{"compound": "monoclinic silver orthovanadate", "method": "Boltzmann equation in the hybrid HSE06", "HSE06 average phonon linewidth-to-frequency ratio at 300 K [%]": 9.8}